{"formula": "La4S2SeSn", "sg": "I-4m2", "xc": "r2SCAN", "formation energy per atom [eV atom⁻¹]": -2.00}
{"formula": "IrKLi6O6", "sg": "R-3m", "xc": "r2SCAN and HSE06", "ε(0)": 9.8}
{"formula": "AgAl3As2Te2", "sg": "P-4m2", "case": "Ni_{Al}, Wyckoff 1d, x = 0, y = 0, z = 0.5", "xc": "HSE06", "remark": "further charges may be stable", "(-/2-) CTL above the VBM [eV]": 1.11, "(-/2-) CTL below the CBM [eV]": 0.43}
{"formula": "Mg0.5Zn0.5SiAs2", "sg": "I-42d", "case": "random alloy", "xc": "r2SCAN", "ΔE_mix [meV/atom]": 8.8, "regular solution parameter Ω [eV per shared site]": 0.141, "theoretical density [g/cc]": 4.12, "volume expansion relative to Vegard's rule [%]": 0.0}
{"formula": "CuFe5O8", "sg": "F-43m", "xc": "PBEsol+U", "effective e33 along the optimum direction [C/m²]": 0.16, "maximum longitudinal piezoelectric coefficient d33* [pC/N]": 1.1, "max. piezo charge constant d (shear mode) [pC/N]": 2.0, "abs(dh) [pC/N]": 0.0, "effective g33 along the optimum direction [mV m/N]": 6.9, "(k_t²)_max [%]": 0.1}
{"formula": "Cu2K2Se4U", "sg": "C2/m", "xc": "r2SCAN+rVV10", "centroid of the occupied U 5f PDOS (E_VBM = 0) [eV]": -0.88, "selenium 4p occupation number per atom": 4.8, "centroid of the occupied Se 4p PDOS (E_VBM = 0) [eV]": -3.33}
{"formula": "Rh3Si2Y", "sg": "Imma", "case": "(101) surface, terminated by half a layer of Rh over 2 Si", "xc": "r2SCAN", "outward displacement of the outermost Rh atoms relative to the slab centre [Å]": -0.32}
{"formula": "MgScY2", "sg": "P4/mmm", "xc": "r2SCAN", "total magnetic moment per atom [Bohr magnetons per atom]": 0.29}
{"formula": "Rb2SeBr4", "sg": "I4/mmm", "case": "-1% biaxial strain in the (110) plane", "xc": "SG4", "wavenumber of the lowest-lying optical phonon at the Brillouin zone centre (negative if imaginary) [cm^-1]": 26.64, "average electronic part of the relative permittivity": 3.291, "long-wavelength index of refraction (isotropic average)": 1.814}
{"formula": "Y3CuO6", "sg": "P-1", "case": "interstitial H", "xc": "HSE06", "(+/0) CTL above the VBM [eV]": 0.97, "(+/0) CTL below the CBM [eV]": 1.29}
{"formula": "AuInNb8", "sg": "Cmmm", "xc": "r2SCAN", "modulus of rigidity [GPa]": 30, "Young's modulus E [GPa]": 86}
{"formula": "Sc3WO6", "sg": "P-1", "xc": "HSE06", "maximum magnetic moment on an individual atom [Bohr magnetons]": 0.65, "μ_0M_s [T]": 0.00}
{"formula": "Br9Cs3PbSr2", "sg": "P-3m1", "xc": "r2SCAN+rVV10", "in-plane electron effective mass m*ab [m0]": 0.50, "me*[001] [m0]": 2.3}
{"formula": "Cr5LiTe8", "sg": "F-43m", "xc": "r2SCAN+rVV10", "formation energy per atom [eV atom⁻¹]": -0.49}
{"formula": "P-43m Cu3NbSe4(100) on P4/nmm LaSF(001)", "xc": "r2SCAN+rVV10", "shortest distance across the interface [Å]": 2.33}
{"formula": "CoPt2Zr6", "sg": "Amm2", "xc": "r2SCAN", "formation energy per atom [eV atom⁻¹]": -0.56}
{"formula": "C2PtRb2", "sg": "P-3m1", "xc": "HSE06 with spin–orbit coupling", "Seebeck coefficient α at 900 K without doping [μV/K]": -38}
{"formula": "AuBa2LaO6", "sg": "Fm-3m", "case": "electrons", "xc": "r2SCAN with spin–orbit coupling", "maximum power factor divided by relaxation time at 300 K [×10¹⁰ W/(m K² s)]": 35, "maximum power factor divided by relaxation time at 600 K [×10¹⁰ W/(m K² s)]": 60, "maximum power factor divided by relaxation time at 900 K [×10¹⁰ W/(m K² s)]": 80}
{"formula": "CoO8Os2Rb", "sg": "C2/m", "xc": "r2SCAN+U", "Fermi-level DOS projected onto Co 3d orbitals (per eV per Co atom)": 0.28, "Fermi-level DOS projected onto Os 5d orbitals (per eV per Os atom)": 0.84, "Fermi-level DOS projected onto O 2p orbitals (per eV per O atom)": 0.26}
{"formula": "ordered SnSb0.8As0.2", "sg": "I4/mmm", "xc": "r2SCAN+rVV10", "principal EFG component Vzz at the As site [×10²¹ V/m²]": 2.95, "EFG asymmetry parameter η at the As site": 0.00, "As NQCC (absolute value) [MHz]": 22.2, "frequency of the uppermost As NQR line [MHz]": 11.1}
{"formula": "FeO6RuSr", "sg": "P312", "xc": "r2SCAN+U and HSE06", "remark": "signs depend on the cell's orientation", "piezoelectric charge coefficient d14 [pC/N]": -2.6, "piezoelectric charge coefficient d22 [pC/N]": 0.5}
{"formula": "As4Si27", "sg": "I-43m", "case": "(211) surface", "xc": "r2SCAN", "remark": "may be polar", "surface formation energy [J/m^2]": 1.48}
{"formula": "Al3La6Ni4RuSn", "sg": "P-6m2", "xc": "r2SCAN", "bare Drude plasma energy [eV]": 2.15, "minimum unscreened plasma energy over polarizations [eV]": 1.69, "position of the lowest plasmon resonance [eV]": 12.70, "Q_LSP (−ε′/ε″) at 633 nm": 0.06, "solar absorptance at zero transmittance [%]": 43, "VLT (10 nm film) [%]": 24}
{"formula": "SrNp2F11", "sg": "Ibam", "xc": "r2SCAN+U", "magnetic moment on the neptunium atom [Bohr magnetons]": 2.18}
{"formula": "Hf2TaNbGe2", "sg": "Immm", "case": "+4.5% shear strain between [001] and [010]", "xc": "PET-OMAD-S (machine-learned potential)", "remark": "without LO-TO splitting", "highest optical phonon frequency at Γ [cm^-1]": 264}
{"formula": "FSbSe", "sg": "P3m1", "xc": "r2SCAN+rVV10", "theoretical minimum direct band gap with spin-orbit coupling [eV]": 0.84}
{"formula": "Tl-2201", "sg": "Cmce", "xc": "r2SCAN+U", "E_hull [meV/atom]": 0.0, "theoretical density [g/cc]": 7.88, "formation energy per atom including spin-orbit coupling [eV atom⁻¹]": -1.658, "experiment": "Tl2Ba2CuO6 (I4/mmm): density = 8.06 g/cm³"}
{"formula": "Al2La3Ni3", "sg": "Pnma", "xc": "r2SCAN", "average net Bader charge per La atom [e]": 1.20, "average net Bader charge per Ni atom [e]": -1.87, "average net Bader charge per Al atom [e]": 1.01}
{"formula": "Al3HfRh4", "sg": "R-3m", "xc": "r2SCAN", "DOS(EF) [per eV per atom]": 0.48}
{"formula": "Co3IrSc2", "sg": "R-3m", "xc": "r2SCAN", "imaginary part of the dielectric constant due to interband transitions at 3 eV": 14, "imaginary part of the dielectric constant due to interband transitions at 5 eV": 8.4}
{"formula": "Ba8Fe7GaO28Si4", "sg": "P1", "xc": "r2SCAN+U", "remark": "the magnetic order is undecided", "maximum magnetic moment on an individual atom [Bohr magnetons]": 3.74, "μ_0M_s [T]": 0.08, "energy by which FM order is favored over the best competing order [meV per magnetic atom]": -106}
{"formula": "YMg2Zn", "sg": "F-43m", "xc": "r2SCAN", "compression modulus [GPa]": 52}